Calculated properties

Formula	Space group	Theory	Result
RbCdZrF7	Cmcm	r2SCAN	Rb-site Vzz -4.32 ×10²¹ V/m²; EFG asymmetry parameter η at the Rb site 0.62; abs(CQ) for Rb 14.0 MHz; highest pure quadrupole resonance frequency of rubidium 7.41 MHz; Cd-site Vzz -4.27 ×10²¹ V/m²; EFG asymmetry parameter η at the Cd site 0.97
Au2 Ga2 Sc1 Y1	P-3m1	r2SCAN	Ga-site Vzz 10.7 ×10²¹ V/m²; EFG asymmetry parameter η at the Ga site 0.00; abs(CQ) for Ga 44.1 MHz; highest pure quadrupole resonance frequency of gallium 22.0 MHz
MnIF	P21/c	r2SCAN+U+rVV10	Mn-site Vzz -3.10 ×10²¹ V/m²; EFG asymmetry parameter η at the Mn site 0.70; abs(CQ) for Mn 24.8 MHz; highest pure quadrupole resonance frequency of manganese 6.88 MHz; I-site Vzz -6.80 ×10²¹ V/m²; EFG asymmetry parameter η at the I site 0.81
Ag4 Al2 Ca1	I4/mmm	r2SCAN	Ca-site Vzz 0.28 ×10²¹ V/m²; EFG asymmetry parameter η at the Ca site 0.00; abs(CQ) for Ca 0.277 MHz; highest pure quadrupole resonance frequency of calcium 0.059 MHz; Ag-site Vzz 6.97 ×10²¹ V/m²; EFG asymmetry parameter η at the Ag site 0.02
Be22 Tc1	Fd-3m	r2SCAN	Tc-site Vzz 0.00 ×10²¹ V/m²
Ag1 Li2 O4 P1	I-42m	r2SCAN	Li-site Vzz 0.126 ×10²¹ V/m²; EFG asymmetry parameter η at the Li site 0.00; abs(CQ) for Li 0.122 MHz; highest pure quadrupole resonance frequency of lithium 0.061 MHz; Ag-site Vzz 8.72 ×10²¹ V/m²; EFG asymmetry parameter η at the Ag site 0.00
Sr2CuZn4Ge3	P-4m2	r2SCAN	Sr-site Vzz -2.71 ×10²¹ V/m²; EFG asymmetry parameter η at the Sr site 0.72; abs(CQ) for Sr 20.0 MHz; highest pure quadrupole resonance frequency of strontium 3.19 MHz; Cu-site Vzz -1.14 ×10²¹ V/m²; EFG asymmetry parameter η at the Cu site 0.00
Co2 La1 Si2 Sr1	P4mm	r2SCAN	Sr-site Vzz -4.49 ×10²¹ V/m²; EFG asymmetry parameter η at the Sr site 0.00; abs(CQ) for Sr 33.1 MHz; highest pure quadrupole resonance frequency of strontium 5.52 MHz; La-site Vzz -8.06 ×10²¹ V/m²; EFG asymmetry parameter η at the La site 0.00
Br2 F4 K2 V1	Fmmm	r2SCAN+U	F-site Vzz 6.47 ×10²¹ V/m²; EFG asymmetry parameter η at the F site 0.09
Co5 Fe1 Ni12	Cmmm	r2SCAN	Fe-site Vzz 0.97 ×10²¹ V/m²; EFG asymmetry parameter η at the Fe site 0.31
As3 Na1 Zn4	R-3m	r2SCAN	Na-site Vzz -0.183 ×10²¹ V/m²; EFG asymmetry parameter η at the Na site 0.00; abs(CQ) for Na 0.460 MHz; highest pure quadrupole resonance frequency of sodium 0.230 MHz
O5 Sr2 Ti2	Pbam	r2SCAN+U	Sr-site Vzz 2.13 ×10²¹ V/m²; EFG asymmetry parameter η at the Sr site 0.02; abs(CQ) for Sr 15.7 MHz; highest pure quadrupole resonance frequency of strontium 2.62 MHz; Ti-site Vzz -2.51 ×10²¹ V/m²; EFG asymmetry parameter η at the Ti site 0.98